Simulation summary

At the r2SCAN level, Ti₄WC₅ (R3̄m, rhombohedral) shows a spread of the superconducting gap over the Fermi surface in r2SCAN of 108 %, a coherence length without defects in r2SCAN of 137 nm, a London penetration depth without defects in r2SCAN of 62 nm, a product of λ and the phonons' mean square energy in r2SCAN of 1016 meV² and a logarithmic mean energy of the phonons that couple of 23.8 meV.